Calculated properties

## SrCa2Cu (space group P4mm)
PBEsol results
lowest optical phonon at the zone centre (negative if imaginary): 70.16 cm⁻¹
resistivity from phonons at 300 K (in the basal plane): 21.81 μΩ cm
resistivity from phonons at 300 K (along c): 19.25 μΩ cm
electron-phonon coupling constant λ: 0.230
electrons' mean free path at 300 K: 10.89 nm

## MoSTe (space group Cm), +3% uniaxial strain along [010]
r²SCAN+D3(BJ) results
lowest optical phonon at the zone centre (negative if imaginary): 81.64 cm⁻¹

## TiNb2CN2 (space group I4mm)
PET-OMAD-S (machine-learned potential) results
lowest optical phonon at the zone centre (negative if imaginary): 158.8 cm⁻¹

## W (space group Pm-3n), -0.5% uniaxial strain along [110]
GFN1-xTB (tight binding) results
lowest optical phonon at the zone centre (negative if imaginary): 44.55 cm⁻¹